Simulation summary

Q: What does SCAN give for NbIrAl2 [P4/mmm]?
A: The N(E) within ~0.2 eV of E<sub>F</sub> is 0.253 states/eV per atom and the Fermi-surface average of v<sub>F</sub> is 7.024 10⁵ m/s.

Q: What does r²SCAN give for BaNi intermetallic [P6<sub>3</sub>/mmc]?
A: The N(E) within ~0.2 eV of E<sub>F</sub> is 0.756 states/eV per atom.

Task: estimate the WC result for Ti<sub>2</sub>TaOs intermetallic [P4/mmm].
Answer: N(E) within ~0.2 eV of E<sub>F</sub> 0.891 states/eV per atom and Fermi-surface average of v<sub>F</sub> 3.892 10⁵ m/s

Task: estimate the PBEsol result for WMoO<sub>6</sub> (tungsten molybdenum oxide) [P4/mmm].
Answer: N(E) within ~0.2 eV of E<sub>F</sub> 0.188 states/eV per atom, Voigt–Reuss–Hill shear modulus 124.4 GPa, VRH-averaged elastic modulus E 317.4 GPa, c<sub>11</sub> 615.2 GPa, c<sub>12</sub> 47.01 GPa and c<sub>13</sub> 47.11 GPa

Q: What does PBEsol give for Ru [Pm-3n]?
A: The N(E) within ~0.2 eV of E<sub>F</sub> is 1.333 states/eV per atom.

Task: estimate the PBEsol result for ZrW<sub>2</sub>TaC<sub>4</sub> (zirconium tungsten tantalum carbide) [C2/m].
Answer: N(E) within ~0.2 eV of E<sub>F</sub> 0.272 states/eV per atom

Q: What does SCAN+rVV10 give for CaPdAg<sub>4</sub> intermetallic [F-43m] (+1% biaxial strain in (111), no Poisson relaxation)?
A: The N(E) within ~0.2 eV of E<sub>F</sub> is 0.258 states/eV per atom, the E<sub>strain</sub> is 2.180 meV per atom and the average in-plane stress (tensile positive) is 1.851 GPa.

Q: What does HSE06 give for LaPd<sub>5</sub> intermetallic [F-43m] (in the LaCu<sub>5</sub> lattice)?
A: The N(E) within ~0.2 eV of E<sub>F</sub> is 0.530 states/eV per atom, the Voigt–Reuss–Hill shear modulus is 57.67 GPa, the VRH-averaged elastic modulus E is 160.1 GPa, the c<sub>11</sub> is 297.9 GPa, the c<sub>12</sub> is 208.2 GPa and the c<sub>44</sub> is 68.23 GPa.

Task: estimate the PBEsol result for cubic Laves phase Co<sub>2</sub>Zr (+1.6% strain applied along the [001] axis).
Answer: N(E) within ~0.2 eV of E<sub>F</sub> 1.248 states/eV per atom, isotropically averaged Drude plasma energy 3.838 eV, ω<sub>p</sub> (basal plane) 3.816 eV, bare c-axis plasma frequency ω<sub>p</sub>,c 3.882 eV, directionally averaged resistivity–mean free path product 8.366 10⁻¹⁶ Ω m² and in-plane ρλ product 8.493 10⁻¹⁶ Ω m²

Task: estimate the PBEsol result for Pt<sub>3</sub>Pd<sub>4</sub> intermetallic [R3] (in the Pt<sub>3</sub>Ni<sub>4</sub> lattice).
Answer: N(E) within ~0.2 eV of E<sub>F</sub> 1.507 states/eV per atom, Voigt–Reuss–Hill shear modulus 126.6 GPa, VRH-averaged elastic modulus E 351.1 GPa, c<sub>11</sub> 734.0 GPa, c<sub>12</sub> 434.2 GPa and c<sub>13</sub> 393.9 GPa

Q: What does optB88-vdW give for BaRh<sub>3</sub>B<sub>2</sub> (barium rhodium boride) [P6/mmm] (+2% biaxial strain in (0001), no Poisson relaxation)?
A: The N(E) within ~0.2 eV of E<sub>F</sub> is 0.303 states/eV per atom, the E<sub>strain</sub> is 13.89 meV per atom and the average in-plane stress (tensile positive) is 7.566 GPa.

Task: estimate the r²SCAN result for In3NAs2 [P3m1] (+2% biaxial strain in the (10-10) plane, other dimensions held).
Answer: N(E) within ~0.2 eV of E<sub>F</sub> 0.115 states/eV per atom, E<sub>strain</sub> 9.249 meV per atom and average in-plane stress (tensile positive) 2.960 GPa

Q: What does PBEsol give for SrMgCu intermetallic [P4/nmm]?
A: The N(E) within ~0.2 eV of E<sub>F</sub> is 0.670 states/eV per atom, the Voigt–Reuss–Hill shear modulus is 12.55 GPa, the VRH-averaged elastic modulus E is 33.30 GPa, the c<sub>11</sub> is 46.95 GPa, the c<sub>12</sub> is 26.56 GPa and the c<sub>13</sub> is 26.38 GPa.

Task: estimate the WC result for Cu<sub>2</sub>In intermetallic [Cmcm] ((001)-plane biaxial strain: +1.5%).
Answer: N(E) within ~0.2 eV of E<sub>F</sub> 0.282 states/eV per atom

Task: estimate the HSE06 result for the hexagonal C40 TiSi<sub>2</sub> (0001) surface (film 10.9 angstroms in thickness).
Answer: N(E) within ~0.2 eV of E<sub>F</sub> 0.296 states/eV per atom

Task: estimate the LDA result for PdNiSn<sub>4</sub> intermetallic [P4/mmm] (+1.5% strain applied along the [001] axis).
Answer: N(E) within ~0.2 eV of E<sub>F</sub> 0.429 states/eV per atom